Simulation summary

HfZrGe2 in Pmc21 was studied in r2SCAN meta-GGA, where its maximum ρλ over the transport axes equals 47.2 ×10⁻¹⁶ Ω m².

Within r2SCAN meta-GGA, Zn2SSe in Pmn21 is found to have a formation energy of -0.9 eV/atom.

HfBeB in P63/mmc was studied in r2SCAN meta-GGA, where its bulk modulus B equals 188 GPa.

Within r2SCAN meta-GGA, K3PuO4(OH)2·2H2O in P21/c is found to have an effective mass of electrons of 20.00 m0.

Mg on Al's site in Al2GeSe in I-42d was studied in DD-RSH-CAM, where its transition level ε(+1/0) measured from the VBM equals 0.38 eV, its transition level ε(+1/0) measured down from the CBM equals 1.51 eV, its transition level ε(0/-1) measured from the VBM equals 0.81 eV and its transition level ε(0/-1) measured down from the CBM equals 1.08 eV.

Within DFT-LDA, TaRu2Si in P4/mmm is found to have a density of states N(E) averaged over approximately EF ± 0.2 eV of 0.606 states/eV per atom, a Fermi-surface average of vF of 4.823 10⁵ m/s, a G_VRH of 114.8 GPa, an E_Hill of 304.6 GPa, a second-order elastic constant C11 of 464.5 GPa and a second-order elastic constant C12 of 181.4 GPa.

La2Cu2Ag in Cmmm was studied in r2SCAN meta-GGA, where its formation energy equals -0.2 eV/atom.

Within HSE06 hybrid DFT, antisite yttrium on the strontium sublattice (Y_Sr) in SrY2O4 in Cmcm is found to have a transition level ε(+1/0) measured from the VBM of 4.67 eV and a transition level ε(+1/0) measured down from the CBM of 0.03 eV.